crystal & space group & functional & result \\
\hline
B2 Li2 Se5 & C2/c & r²SCAN with spin–orbit coupling & undoped Seebeck coefficient along the best-conducting direction at 900 K -636 μV/K \\
Au1 Sn1 Tb1 & P6$_3$mc & HSE06 & Seebeck coefficient S$_a$ of the undoped material at 300 K -12 μV/K; Seebeck coefficient S$_a$ of the undoped material at 600 K -16 μV/K; Seebeck coefficient S$_a$ of the undoped material at 900 K -13 μV/K; undoped thermopower at 300 K with ∇T along c -26 μV/K; undoped thermopower at 600 K with ∇T along c -43 μV/K; undoped thermopower at 900 K with ∇T along c -52 μV/K \\